Simulation summary

BaNdFe2O5 [No. 51] was studied in r2SCAN+U, where its unit cell volume equals 244.3 Å³, its number of formula units Z equals 2 and its volume per atom equals 13.57 Å³. ZnHgPb2O6 [No. 146] was studied in LDA, where its conventional cell volume (hexagonal axes) equals 388.8 Å³ and its number of formula units Z equals 3. Within r²SCAN, Ni3AlO6 [No. 164] is found to have a unit cell volume of 391.6 Å³, a number of formula units Z of 4 and a volume per atom of 9.790 Å³. CsSn6Te8 [No. 147] was studied in r2SCAN+rVV10, where its unit-cell volume equals 526.2 Å³ and its number of atoms in the cell equals 15. Sc2HfZr6N9 [No. 162] was studied in r²SCAN, where its conventional cell volume (Z = 1) equals 213.1 Å³. CuFeBr2I2 [P1] was studied in MACE-MPA-0 (machine-learned potential), where its conventional cell volume equals 222.4 Å³ and its number of atoms in the cell equals 6. Within HSE12s, PbMn2O6 [No. 162] (remark: not the ground state) is found to have a unit cell volume of 93.04 Å³, a number of atoms in the cell of 9 and a volume per atom of 10.34 Å³. CdHg2Se3 [Cm] was studied in PBEsol, where its conventional cell volume (24 atoms) equals 689.0 Å³. Within PET-OMat-S (machine-learned potential), Y2NiAl4Ge2 [No. 139] is found to have a cell volume V (Z = 2) of 334.1 Å³. Sc4CPb2 [No. 139] was studied in r²SCAN, where its unit cell volume equals 302.3 Å³ and its number of atoms in the cell equals 14. MgGeSi2P4 [No. 82] was studied in PBE, where its unit cell volume equals 336.4 Å³ and its number of atoms in the cell equals 16. NbPd [No. 12] was studied in PET-MAD-S 1.6 (machine-learned potential), where its volume of the unit cell equals 131.9 Å³ and its number of atoms in the cell equals 8. Within r²SCAN, hafnium mononitride [No. 194] is found to have a volume of the unit cell of 46.03 Å³, a number of atoms in the cell of 4 and a volume per atom of 11.51 Å³. Within r²SCAN, Cu9GeV3Se12 [No. 35] is found to have a unit cell volume of 1086 Å³ and a number of formula units Z of 2. AlB4N5 [No. 44] was studied in PBEsol, where its volume of the unit cell equals 133.8 Å³, its number of atoms in the cell equals 20 and its volume per atom equals 6.688 Å³. Within PBE, Hf3P2S3 [No. 189] is found to have a unit cell volume of 156.2 Å³, a number of atoms in the cell of 8 and a volume per atom of 19.53 Å³. Cr2HfSi2 [No. 57] was studied in PBE, where its unit cell volume (20 atoms) equals 279.0 Å³ and its volume per atom equals 13.95 Å³. Within r²SCAN, titanium [No. 229] is found to have a unit cell volume of 34.38 Å³ and a number of atoms in the cell of 2. Sc5RhCu4 [No. 123] was studied in r²SCAN, where its unit-cell volume (10 atoms) equals 168.8 Å³. BaWS4 [I41/a] was studied in PET-OMat-S (machine-learned potential), where its volume of the conventional unit cell equals 706.3 Å³ and its number of formula units Z equals 4. Ta2W3C2N3 [P3m1] was studied in SOGGA11, where its volume of the conventional unit cell equals 106.1 Å³, its number of atoms in the cell equals 10 and its volume per atom equals 10.61 Å³. Ca3RuCu2 [No. 63] was studied in r²SCAN, where its unit cell volume equals 571.9 Å³ and its number of formula units Z equals 4. Within EAM (force field), CoCu [No. 5] is found to have a unit cell volume (Z = 8) of 183.0 Å³. Sr3SnSe4 [No. 25] was studied in r2SCAN+rVV10, where its unit cell volume (8 atoms) equals 238.8 Å³.